Computed values

| compound | symmetry | theory | net magnetization [μB/atom] |
|---|---|---|---|
| Cl₅CuMnRb₂ | #36 | r2SCAN+U+rVV10 | 0.6 |